r2SCAN meta-GGA run on orthorhombic Nb6Mo5Ga (Immm, orthorhombic) finished: real permittivity ε′ at 633 nm = -3.2, imaginary permittivity ε″ at 633 nm = 33
r2SCAN meta-GGA run on BaIr2Ga4Ge (I4/mcm) finished: atomic volume = 22 A^3/atom